Computed values

Task: estimate the LDA result for O2 Sc5 [C2/c].
Answer: net magnetic moment 0.00 μB per atom

Q: What does r²SCAN give for Gd2Ni7 [R-3m]?
A: The net magnetic moment is 1.39 μB per atom.
Experimentally, Gd2Ni7 (phase not stated) has a saturation moment per atom of 1.406 μB (probably not fully saturated).

Q: What does TASK give for Fe1 Ge2 Mn4 N2 V1 [I422] (remark: doubtful)?
A: The net magnetic moment is 1.26 μB per atom.

Task: estimate the r²SCAN result for La3Co2Al3 [C2/m].
Answer: net magnetic moment 0.00 μB per atom

Q: What does rev-vdW-DF2 give for PtSnSe3 [Pnma]?
A: The net magnetic moment is 0.00 μB per atom.

Q: What does r²SCAN give for In1 Ir3 Sc4 [P4/mmm]?
A: The net magnetic moment is 0.01 μB per atom.

Task: estimate the r2SCAN+U result for La1 O6 Sr1 Ti2 [I-42m].
Answer: net magnetic moment 0.10 μB per atom

Task: estimate the r²SCAN result for PdCoIn2 [Fm-3m].
Answer: net magnetic moment 0.40 μB per atom

Q: What does r²SCAN give for Co1 Ni1 Rh1 Ti1 [Pmmm]?
A: The net magnetic moment is 0.41 μB per atom.

Task: estimate the r2SCAN+U result for Cu4 O4 V1 [C2/m] (remark: the magnetic order is undecided).
Answer: net magnetic moment 0.22 μB per atom

Q: What does r2SCAN+rVV10 give for simmonsite Na₂LiAlF₆?
A: The net magnetic moment is 0.00 μB per atom.

Q: What does r²SCAN give for Ge1 Ni5 Ti1 [I4mm]?
A: The net magnetic moment is 0.00 μB per atom.

Q: What does r²SCAN give for Ag3CuS2 [I41/a]?
A: The net magnetic moment is 0.00 μB per atom.

Task: estimate the r²SCAN result for Ag1 As4 Mg3 Sr2 [P3m1].
Answer: net magnetic moment 0.00 μB per atom

Q: What does LAK give for C15 LuRh₂?
A: The net magnetic moment is 0.00 μB per atom.

Task: estimate the r²SCAN result for C1 Ga1 Ti3 [Pmmm].
Answer: net magnetic moment 0.00 μB per atom